Computed values

compound & space group & theory & result \\
\hline
Y$_3$SeS$_2$ & Immm, No. 71 & DFT (r2SCAN) & energy above hull 19 meV/atom; cohesive energy 5.64 eV/atom; states at Fermi level 0.46 per eV per atom; unenhanced Sommerfeld coefficient 6.42 mJ/(mol K²); density 5.15 g/cm³ \\
gamma-ZrNiH$_3$ & - & DFT (r2SCAN) & energy above hull 0.0 meV/atom; cohesive energy 3.95 eV/atom; states at Fermi level 0.25 per eV per atom; unenhanced Sommerfeld coefficient 2.90 mJ/(mol K²); density 6.45 g/cm³ \\
La$_3$Pd$_7$P$_4$ & C2/m, No. 12 & DFT (r2SCAN) & energy above hull 60 meV/atom; cohesive energy 4.92 eV/atom; states at Fermi level 0.31 per eV per atom; unenhanced Sommerfeld coefficient 10.2 mJ/(mol K²); density 8.20 g/cm³ \\
Sc$_6$CS$_2$ & P2$_1$/c, No. 14 & DFT (r2SCAN) & energy above hull 85 meV/atom; cohesive energy 5.29 eV/atom; states at Fermi level 0.78 per eV per atom; unenhanced Sommerfeld coefficient 16.56 mJ/(mol K²); density 3.41 g/cm³ \\
SrMgAgSn$_2$ & I-4m2, No. 119 & DFT (r2SCAN) & energy above hull 0.0 meV/atom; cohesive energy 3.05 eV/atom; states at Fermi level 0.22 per eV per atom; unenhanced Sommerfeld coefficient 2.60 mJ/(mol K²); density 5.72 g/cm³; formation energy with spin-orbit coupling -0.469 eV/atom \\
TiCuAuZn & F-43m, No. 216 & DFT (r2SCAN) & energy above hull 64 meV/atom; cohesive energy 3.61 eV/atom; states at Fermi level 0.46 per eV per atom; unenhanced Sommerfeld coefficient 4.36 mJ/(mol K²); density 10.58 g/cm³; formation energy with spin-orbit coupling -0.265 eV/atom \\
Ca$_3$Pd$_4$Si$_4$ & I-43m, No. 217 & DFT (r2SCAN) & energy above hull 89 meV/atom; cohesive energy 4.50 eV/atom; states at Fermi level 0.44 per eV per atom; unenhanced Sommerfeld coefficient 11.3 mJ/(mol K²); density 5.11 g/cm³ \\
CrMn$_6$Co$_5$ & Cmmm, No. 65 & DFT (r2SCAN) & energy above hull 30 meV/atom; cohesive energy 4.03 eV/atom; states at Fermi level 0.61 per eV per atom; unenhanced Sommerfeld coefficient 17.2 mJ/(mol K²); density 7.91 g/cm³ \\
CrRh & Cmmm, No. 65 & DFT (r2SCAN) & energy above hull 0.0 meV/atom; cohesive energy 4.61 eV/atom; states at Fermi level 0.80 per eV per atom; unenhanced Sommerfeld coefficient 3.78 mJ/(mol K²); density 9.53 g/cm³ \\
ThAs & Fm-3m & r2SCAN+rVV10 & energy above hull 0.0 meV/atom; cohesive energy 6.31 eV/atom; states at Fermi level 0.64 per eV per atom; unenhanced Sommerfeld coefficient 3.02 mJ/(mol K²); density 9.48 g/cm³; formation energy with spin-orbit coupling -1.601 eV/atom \\
Ti$_2$Cu$_3$ & P4/nmm, No. 129 & DFT (r2SCAN) & energy above hull 2 meV/atom; cohesive energy 4.35 eV/atom; states at Fermi level 0.30 per eV per atom; unenhanced Sommerfeld coefficient 3.55 mJ/(mol K²); density 7.02 g/cm³ \\
Fe$_3$Te$_4$ & R-3, No. 148 & DFT (r2SCAN) & energy above hull 74 meV/atom; cohesive energy 3.34 eV/atom; states at Fermi level 0.42 per eV per atom; unenhanced Sommerfeld coefficient 6.93 mJ/(mol K²); density 6.89 g/cm³; formation energy with spin-orbit coupling -0.040 eV/atom \\